First-principles data

HSE06 gives monoclinic Cd3Te2S [Cc, no. 9] a valence band complexity factor Nv*K* from HSE06 of 1.0, a smallest principal hole effective mass (HSE06) of 0.32 m_e, a HSE06-calculated hole mass mh along the highest-mass direction of 1.10 m_e, a HSE06 minimum direct VB1–VB2 splitting near the VBM of 0.08 eV, an assured hole Fermi surface complexity factor (HSE06) of 1.0 and an assured hole DOS mass mdh calculated with the HSE06 hybrid functional of 0.55 m_e.